compound & symmetry & case & method & remark & result \\
\hline
triclinic HfSr3O5 & #2 & - & r2SCAN meta-GGA & - & cell volume per atom 15.9 Å³/atom \\
spinel Rh2CdO4 & - & - & r2SCAN meta-GGA & - & effective mass of electrons 0.59 m₀ \\
orthorhombic KHgI3·H2O & #33 & - & r2SCAN+rVV10 & - & compression modulus 13 GPa \\
elpasolite NaCs2SbCl6 & - & - & r2SCAN+SOC & - & magnitude of the valence-band spin splitting 0.00 meV; spin-splitting parameter α of the valence band 0.00 eV Å; conduction-band spin splitting Δc 0.00 meV; spin-splitting coefficient αCB 0.00 eV Å \\
trigonal Zn5MgO6 & #157 & - & DFT (PBEsol) & - & minimum optical phonon frequency ω_min at the Γ point (imaginary modes negative) 95.92 cm^-1 \\
hexagonal Sn3Pt2IrLa3 & #189 & - & r2SCAN meta-GGA & - & ΔHf -1.11 eV/atom \\
silver thioarsenite (11-20) on a TlErS2(0001) substrate & - & - & r2SCAN+rVV10 & - & ideal work of separation 0.297 J m⁻²; shortest interfacial contact distance 2.89 Å; interface dipole barrier 0.768 eV \\
tantalum monoboride (010)/scandium phosphate (110) contact & - & - & r2SCAN+rVV10 with HSE06 band edges & this method failed a lab check: a barrier's change between two metals on one substrate & n-type Schottky barrier 1.52 eV; p-type Schottky barrier 5.19 eV \\
C12H8Cu2N4S3 & P2/c & - & r2SCAN+rVV10 & - & E_hull 256 meV atom⁻¹; cohesion energy 5.03 eV/atom; theoretical density 2.03 g/cm^3 \\
orthorhombic NpAc2O6 & #58 & - & r2SCAN+U & - & depth of the opposite-spin VBM below the overall VBM 0.03 eV; energy separation between the spin-up and spin-down conduction band minima 0.10 eV \\
Sr2Pd4Bi3Sb & P-4m2 & - & r2SCAN+rVV10 & - & ε1 at 633 nm -6.5; dielectric loss factor ε″ at 633 nm wavelength 8.0 \\
monoclinic NbNaO2F2 & #14 & - & r2SCAN meta-GGA & - & wavenumber ν̃ of the most intense IR line 641 cm^-1; IIR of the strongest band 1737 km/mol; total infrared intensity 5754 km/mol; frequency of the highest polar LO mode 933 cm^-1 \\
cubic Na2MoO6Se & #198 & - & r2SCAN meta-GGA & - & square root of the per-axis mean-square displacement (MSD) of Na at 298 K 0.133 Å; square root of the per-axis mean-square displacement (MSD) of Mo at 298 K 0.091 Å; square root of the per-axis mean-square displacement (MSD) of Se at 298 K 0.090 Å; square root of the per-axis mean-square displacement (MSD) of O at 298 K 0.119 Å \\
YHg2 & P6/mmm & - & r2SCAN meta-GGA & - & compression modulus 74 GPa \\
InGaAs2(100) [zincblende (110)] deposited on osmium diantimonide (010) & - & - & r2SCAN+rVV10 with HSE06 band edges & - & valence band offset ΔEv (positive if lower in OsSb2) 0.377 eV; conduction band offset ΔEc (positive if lower in OsSb2) 0.0508 eV \\
rhombohedral IrSr3NaO6 & #167 & - & r2SCAN meta-GGA & - & separation of the two highest valence bands in the VBM spin channel 0.00 eV \\
orthorhombic AuRh5Ti2 & #55 & - & r2SCAN meta-GGA & - & Fermi-level density of states g(EF) in the presence of SOC 0.65 per eV per atom \\
orthorhombic AlGa2IrSc3Ge2 & #38 & - & r2SCAN meta-GGA & - & modulus of rigidity (G) 77.0 GPa; Young modulus 189 GPa; ν 0.22; theoretical density 6.79 g/cm^3; bulk modulus 114 GPa; AU 0.15 \\
triclinic Cd2As2O7 & #2 & - & r2SCAN meta-GGA & - & theoretical lowest direct bandgap 2.730 eV \\
rhombohedral Ga2BaAs2 & #166 & - & DFT-LDA & doubtful: it includes the strain energy of another functional's geometry & ΔHf -0.61 eV/atom \\
trigonal SnGeSiO6 & #149 & - & GW (G₀W₀@PBEsol) & - & theoretical band-gap energy 4.52 eV \\
monoclinic AlTi4Sb & #12 & - & r2SCAN meta-GGA & - & volume scaling exponent of the magnetic moment 3.02; bulk modulus 123 GPa \\
chalcopyrite AlLiTe2 & - & Al vacancy defect (Vac_Al), at the chemical potential limit most favorable to the defect & r2SCAN+rVV10 with HSE06 band edges & - & defect formation energy at the valence band maximum (q = +2) 1.34 eV; defect formation energy at the valence band maximum (q = +1) 1.37 eV; defect formation energy at the valence band maximum (q = -2) 4.80 eV; defect formation energy at the valence band maximum (q = -3) 7.06 eV \\
hexagonal Sc6Sb2P & #189 & neutral Sc self-interstitial (Sc_i), calculated in a cell of 27 atoms & WC & - & density of states N(E) averaged over approximately EF ± 0.4 eV 0.990 states/eV per atom \\